Computed values

Calculations on Rb2CoS2 (Ibam) with r2SCAN+rVV10 yield a Pugh's ratio B/G of 2.94, a longitudinal sound velocity v_L of 3.45 km/s, a transverse elastic wave velocity v_t of 1.67 km/s, a v_m of 1.87 km/s, a Θ_D of 185 K and a minimal lattice thermal conductivity (k_min) of 0.41 W m⁻¹ K⁻¹.
With r2SCAN+rVV10, we obtain for Rb2NpSe3 (C2/m) a Pugh's ratio B/G of 1.85, a longitudinal sound velocity v_L of 3.19 km/s, a transverse elastic wave velocity v_t of 1.78 km/s, a v_m of 1.99 km/s, a Θ_D of 184 K and a minimal lattice thermal conductivity (k_min) of 0.37 W m⁻¹ K⁻¹.
With r2SCAN+rVV10, we obtain for rhombohedral Sn₄Bi₂Sb (R3̄m, rhombohedral) (remark: metallic, and in good metals electrons carry most of the heat) a Pugh's ratio B/G of 1.75, a longitudinal sound velocity v_L of 3.23 km/s, a transverse elastic wave velocity v_t of 1.84 km/s, a v_m of 2.04 km/s, a Θ_D of 195 K and a minimal lattice thermal conductivity (k_min) of 0.40 W m⁻¹ K⁻¹.
With r2SCAN+rVV10, we obtain for rhombohedral Zr₂Te₃ (R3̄c, rhombohedral) (remark: metallic, and in good metals electrons carry most of the heat) a Pugh's ratio B/G of 1.90, a longitudinal sound velocity v_L of 4.01 km/s, a transverse elastic wave velocity v_t of 2.23 km/s, a v_m of 2.49 km/s, a Θ_D of 240 K and a minimal lattice thermal conductivity (k_min) of 0.50 W m⁻¹ K⁻¹.
With r2SCAN+rVV10, we obtain for CsAgCl2 (P4/nmm) a Pugh's ratio B/G of 3.96, a longitudinal sound velocity v_L of 2.66 km/s, a transverse elastic wave velocity v_t of 1.16 km/s, a v_m of 1.31 km/s, a Θ_D of 125 K and a minimal lattice thermal conductivity (k_min) of 0.28 W m⁻¹ K⁻¹.
Calculations on Ni3ZnGa2 (P4/mmm) with r²SCAN (remark: metallic, and in good metals electrons carry most of the heat) yield a Pugh's ratio B/G of 3.85, a longitudinal sound velocity v_L of 5.12 km/s, a transverse elastic wave velocity v_t of 2.25 km/s, a v_m of 2.54 km/s, a Θ_D of 332 K and a minimal lattice thermal conductivity (k_min) of 1.0 W m⁻¹ K⁻¹.
Calculations on rhombohedral BaNi₂Sn (R3̄m, rhombohedral) with r²SCAN (remark: metallic, and in good metals electrons carry most of the heat) yield a Pugh's ratio B/G of 2.44, a longitudinal sound velocity v_L of 3.90 km/s, a transverse elastic wave velocity v_t of 2.01 km/s, a v_m of 2.25 km/s, a Θ_D of 234 K and a minimal lattice thermal conductivity (k_min) of 0.54 W m⁻¹ K⁻¹.
With r²SCAN, we obtain for monoclinic Zr₄GaGe₃ (Pm, monoclinic) (remark: metallic, and in good metals electrons carry most of the heat) a Pugh's ratio B/G of 1.73, a longitudinal sound velocity v_L of 5.68 km/s, a transverse elastic wave velocity v_t of 3.25 km/s, a v_m of 3.61 km/s, a Θ_D of 403 K and a minimal lattice thermal conductivity (k_min) of 0.95 W m⁻¹ K⁻¹.
With r²SCAN, we obtain for rhombohedral Pd₄Zn (R3̄m, rhombohedral) (remark: metallic, and in good metals electrons carry most of the heat) a Pugh's ratio B/G of 2.97, a longitudinal sound velocity v_L of 4.72 km/s, a transverse elastic wave velocity v_t of 2.27 km/s, a v_m of 2.56 km/s, a Θ_D of 311 K and a minimal lattice thermal conductivity (k_min) of 0.86 W m⁻¹ K⁻¹.
Calculations on orthorhombic TiCoRhCu (Pmmm, orthorhombic) with r²SCAN (remark: metallic, and in good metals electrons carry most of the heat) yield a Pugh's ratio B/G of 1.98, a longitudinal sound velocity v_L of 6.00 km/s, a transverse elastic wave velocity v_t of 3.29 km/s, a v_m of 3.67 km/s, a Θ_D of 469 K and a minimal lattice thermal conductivity (k_min) of 1.3 W m⁻¹ K⁻¹.
With r2SCAN+rVV10, we obtain for trigonal Ge₂As₂Te₅ (P3̄m1, trigonal) a Pugh's ratio B/G of 1.36, a longitudinal sound velocity v_L of 3.52 km/s, a transverse elastic wave velocity v_t of 2.14 km/s, a v_m of 2.37 km/s, a Θ_D of 234 K and a minimal lattice thermal conductivity (k_min) of 0.48 W m⁻¹ K⁻¹.
With r2SCAN+rVV10, we obtain for rhombohedral Y₈Bi₃SbTe₄ (R3̄m, rhombohedral) (remark: metallic, and in good metals electrons carry most of the heat) a Pugh's ratio B/G of 1.73, a longitudinal sound velocity v_L of 4.07 km/s, a transverse elastic wave velocity v_t of 2.33 km/s, a v_m of 2.59 km/s, a Θ_D of 248 K and a minimal lattice thermal conductivity (k_min) of 0.50 W m⁻¹ K⁻¹.
With r²SCAN, we obtain for rhombohedral Zn₂GaSbO₆ (R3, rhombohedral) a Pugh's ratio B/G of 2.34, a longitudinal sound velocity v_L of 6.94 km/s, a transverse elastic wave velocity v_t of 3.62 km/s, a v_m of 4.05 km/s, a Θ_D of 552 K and a minimal lattice thermal conductivity (k_min) of 1.7 W m⁻¹ K⁻¹.
Calculations on monoclinic V₁₁CrB₈ (P2/m, monoclinic) with r²SCAN (remark: metallic, and in good metals electrons carry most of the heat) yield a Pugh's ratio B/G of 1.23, a longitudinal sound velocity v_L of 9.77 km/s, a transverse elastic wave velocity v_t of 6.10 km/s, a v_m of 6.72 km/s, a Θ_D of 939 K and a minimal lattice thermal conductivity (k_min) of 2.7 W m⁻¹ K⁻¹.
With r²SCAN, we obtain for Sr2Ta5O9 (P4/mmm) (remark: metallic, and in good metals electrons carry most of the heat) a Pugh's ratio B/G of 1.77, a longitudinal sound velocity v_L of 6.15 km/s, a transverse elastic wave velocity v_t of 3.49 km/s, a v_m of 3.88 km/s, a Θ_D of 493 K and a minimal lattice thermal conductivity (k_min) of 1.3 W m⁻¹ K⁻¹.
With r²SCAN, we obtain for tetragonal LaFeSiN (P4/nmm, tetragonal) (remark: metallic, and in good metals electrons carry most of the heat) a Pugh's ratio B/G of 2.01, a longitudinal sound velocity v_L of 6.01 km/s, a transverse elastic wave velocity v_t of 3.29 km/s, a v_m of 3.67 km/s, a Θ_D of 437 K and a minimal lattice thermal conductivity (k_min) of 1.1 W m⁻¹ K⁻¹.
Calculations on tetragonal TiMnIrAl (I4̄m2, tetragonal) with r²SCAN yield a Pugh's ratio B/G of 2.39, a longitudinal sound velocity v_L of 5.25 km/s, a transverse elastic wave velocity v_t of 2.72 km/s, a v_m of 3.04 km/s, a Θ_D of 373 K and a minimal lattice thermal conductivity (k_min) of 1.0 W m⁻¹ K⁻¹.
Calculations on hexagonal La₂Co₂Te (P6₃/mmc, hexagonal) with r²SCAN (remark: metallic, and in good metals electrons carry most of the heat) yield a Pugh's ratio B/G of 2.32, a longitudinal sound velocity v_L of 3.99 km/s, a transverse elastic wave velocity v_t of 2.09 km/s, a v_m of 2.34 km/s, a Θ_D of 236 K and a minimal lattice thermal conductivity (k_min) of 0.52 W m⁻¹ K⁻¹.
Calculations on MnPt9Al2 (P4/mmm) with r²SCAN (remark: metallic, and in good metals electrons carry most of the heat) yield a Pugh's ratio B/G of 2.65, a longitudinal sound velocity v_L of 4.54 km/s, a transverse elastic wave velocity v_t of 2.28 km/s, a v_m of 2.55 km/s, a Θ_D of 310 K and a minimal lattice thermal conductivity (k_min) of 0.84 W m⁻¹ K⁻¹.
Calculations on monoclinic Cu₅Au₆Ga (P2/m, monoclinic) with r²SCAN (remark: metallic, and in good metals electrons carry most of the heat) yield a Pugh's ratio B/G of 5.88, a longitudinal sound velocity v_L of 3.57 km/s, a transverse elastic wave velocity v_t of 1.33 km/s, a v_m of 1.51 km/s, a Θ_D of 183 K and a minimal lattice thermal conductivity (k_min) of 0.57 W m⁻¹ K⁻¹.
With r²SCAN, we obtain for CoAl2Cr3S8 (R3m) a Pugh's ratio B/G of 2.08, a longitudinal sound velocity v_L of 6.66 km/s, a transverse elastic wave velocity v_t of 3.61 km/s, a v_m of 4.02 km/s, a Θ_D of 461 K and a minimal lattice thermal conductivity (k_min) of 1.1 W m⁻¹ K⁻¹.
Calculations on rhombohedral Bi₅Al₃Br₁₂ (R3̄c, rhombohedral) with r2SCAN+rVV10 yield a Pugh's ratio B/G of 3.56, a longitudinal sound velocity v_L of 2.25 km/s, a transverse elastic wave velocity v_t of 1.02 km/s, a v_m of 1.15 km/s, a Θ_D of 106 K and a minimal lattice thermal conductivity (k_min) of 0.23 W m⁻¹ K⁻¹.
With r2SCAN+rVV10, we obtain for orthorhombic In₂Te (Cmcm, orthorhombic) (remark: metallic, and in good metals electrons carry most of the heat) a Pugh's ratio B/G of 2.10, a longitudinal sound velocity v_L of 2.92 km/s, a transverse elastic wave velocity v_t of 1.58 km/s, a v_m of 1.76 km/s, a Θ_D of 169 K and a minimal lattice thermal conductivity (k_min) of 0.35 W m⁻¹ K⁻¹.
With r2SCAN+rVV10, we obtain for triclinic C₁₆H₃₂O₄ (P1̄, triclinic) a Pugh's ratio B/G of 2.02, a longitudinal sound velocity v_L of 3.99 km/s, a transverse elastic wave velocity v_t of 2.18 km/s, a v_m of 2.43 km/s, a Θ_D of 365 K and a minimal lattice thermal conductivity (k_min) of 1.2 W m⁻¹ K⁻¹.
Calculations on cubic WMnRuAl (F4̄3m, cubic) with r²SCAN (remark: metallic, and in good metals electrons carry most of the heat) yield a Pugh's ratio B/G of 1.86, a longitudinal sound velocity v_L of 6.40 km/s, a transverse elastic wave velocity v_t of 3.58 km/s, a v_m of 3.99 km/s, a Θ_D of 500 K and a minimal lattice thermal conductivity (k_min) of 1.3 W m⁻¹ K⁻¹.
With r2SCAN+rVV10, we obtain for rhombohedral Y₈AsTe₄S₃ (R3̄m, rhombohedral) (remark: metallic, and in good metals electrons carry most of the heat) a Pugh's ratio B/G of 1.70, a longitudinal sound velocity v_L of 4.97 km/s, a transverse elastic wave velocity v_t of 2.86 km/s, a v_m of 3.17 km/s, a Θ_D of 322 K and a minimal lattice thermal conductivity (k_min) of 0.69 W m⁻¹ K⁻¹.
With r²SCAN, we obtain for MgGaF5 (C2221) a Pugh's ratio B/G of 1.84, a longitudinal sound velocity v_L of 6.13 km/s, a transverse elastic wave velocity v_t of 3.44 km/s, a v_m of 3.83 km/s, a Θ_D of 513 K and a minimal lattice thermal conductivity (k_min) of 1.5 W m⁻¹ K⁻¹.
With r²SCAN, we obtain for hexagonal Na₂CdSn (P6₃/mmc, hexagonal) (remark: metallic, and in good metals electrons carry most of the heat) a Pugh's ratio B/G of 1.32, a longitudinal sound velocity v_L of 3.59 km/s, a transverse elastic wave velocity v_t of 2.20 km/s, a v_m of 2.43 km/s, a Θ_D of 241 K and a minimal lattice thermal conductivity (k_min) of 0.49 W m⁻¹ K⁻¹.
Calculations on Ba8AgGa2 (C2/m) with r²SCAN (remark: metallic, and in good metals electrons carry most of the heat) yield a Pugh's ratio B/G of 1.68, a longitudinal sound velocity v_L of 2.33 km/s, a transverse elastic wave velocity v_t of 1.34 km/s, a v_m of 1.49 km/s, a Θ_D of 125 K and a minimal lattice thermal conductivity (k_min) of 0.22 W m⁻¹ K⁻¹.
Calculations on orthorhombic Sr₄Al₃Ge (Pmm2, orthorhombic) with r²SCAN (remark: metallic, and in good metals electrons carry most of the heat) yield a Pugh's ratio B/G of 1.59, a longitudinal sound velocity v_L of 4.29 km/s, a transverse elastic wave velocity v_t of 2.51 km/s, a v_m of 2.78 km/s, a Θ_D of 260 K and a minimal lattice thermal conductivity (k_min) of 0.51 W m⁻¹ K⁻¹.
With r²SCAN, we obtain for triclinic KSn(SO₄)F (P1̄, triclinic) a Pugh's ratio B/G of 1.69, a longitudinal sound velocity v_L of 3.25 km/s, a transverse elastic wave velocity v_t of 1.87 km/s, a v_m of 2.08 km/s, a Θ_D of 242 K and a minimal lattice thermal conductivity (k_min) of 0.60 W m⁻¹ K⁻¹.
Calculations on ZrSnS3 (P21/m) with r2SCAN+rVV10 yield a Pugh's ratio B/G of 1.83, a longitudinal sound velocity v_L of 3.70 km/s, a transverse elastic wave velocity v_t of 2.08 km/s, a v_m of 2.31 km/s, a Θ_D of 239 K and a minimal lattice thermal conductivity (k_min) of 0.53 W m⁻¹ K⁻¹.